DFT-PBEsol run on NiPd6Ti (P4/mmm, tetragonal), neutral V_Pd defect (site 2 of 2), 32-atom cell, chemical potentials of the pure elements (remark: doubtful) finished: ΔEf = 1.8 eV
r2SCAN+rVV10 with HSE06 band edges run on Mg4TeSe3 (R3m), interstitial Se, in the growth that favours it most (remark: further charges may be stable) finished: defect formation energy with EF halfway between the VBM and CBM = 2.19 eV
r2SCAN+rVV10 run on melt-quenched amorphous Al0.82Si0.12Hf0.06O0.636N0.636 (remark: a learned potential made the glass) finished: harmonic phonon specific heat at 500 K = 0.843 J/(g K), harmonic phonon specific heat at 600 K = 0.891 J/(g K)
DFT-HSE06 run on BiCuF6 (R-3), (01-12) surface, ending in F over 2 F, from the bulk band edges finished: surface EA = 6.9 eV
r2SCAN with HSE06 band edges run on NbLi3O4 (P2/c, monoclinic), N_O defect, at (x, y, z) = (0.27, 0.39, 0.5), Wyckoff 4g (remark: further charges may be stable) finished: ZPL energy for electron capture by the 0 charge state = 3.60 eV
DFT-r2SCAN run on CuPtY2 (Pmc2_1, orthorhombic) finished: modulus of rigidity = 30.2 GPa, modulus of elasticity in tension = 81.7 GPa, Poisson coefficient = 0.35, ρ = 8.29 g/cc, bulk modulus under hydrostatic loading = 91.3 GPa, elastic anisotropy index Aᵁ = 0.16
DFT-r2SCAN run on Al3Pd4Ba2 (Cmce, orthorhombic) finished: ħω_p (intraband, unscreened) = 3.09 eV, lowest of the three principal unscreened plasma energies = 2.61 eV, ħω of the lowest plasmon = 11.95 eV, quasi-static Q_LSPR (−ε1/ε2) at 633 nm = 0.27, solar-weighted absorptance of an optically thick sample = 42 %, daylight transmission at 10 nm thickness = 36 %
DFT-HSE06 run on CdC10N2H8I2(061) surface (Cmmm, orthorhombic), terminated by 2 H (out of CdC2N2H4) over 2 H, half a layer of C8I2, CdC2N2H2 (out of CdC2N2H4) and 2 H, from the bulk band edges finished: surface ionization potential (IP) = 5.7 eV